Q: What does DFT-r2SCAN give for hexagonal TaFe3B2 (tantalum iron boride) (space group P6/mmm, #191)?
A: The magnetic moment is 0.00 μB/formula unit.

Task: estimate the BEEF-vdW result for tetragonal intermetallic Co3Ni2Cu (space group P4mm, #99) (remark: another spin order may be lower).
Answer: magnetic moment 6.20 μB/formula unit

Q: What does ωB97X give for tetragonal BaPrAlO4 (barium praseodymium aluminum oxide) (space group I4mm, #107) (remark: another spin order may be lower)?
A: The magnetic moment is 2.00 μB/formula unit.

Q: What does DFT-r2SCAN give for orthorhombic MoOsH (molybdenum osmium hydride) (space group Pmma, #51)?
A: The magnetic moment is 0.00 μB/formula unit.

Task: estimate the r2SCAN+U result for orthorhombic FeMoTeO6 (space group P2_12_12, #18).
Answer: magnetic moment 0.00 μB/formula unit

Q: What does DFT-PBE give for Mn3CuZn4 (space group Im-3m)?
A: The magnetic moment is 0.00 μB/formula unit.

Task: estimate the DFT-HSE06 result for monoclinic intermetallic Fe2Mn3Pd4 (space group C2/m, #12) (remark: not the ground state).
Answer: magnetic moment 20.20 μB/formula unit

Q: What does r2SCAN+rVV10 give for VOTe (space group Pmn21) (remark: another spin order may be lower)?
A: The magnetic moment is 1.94 μB/formula unit.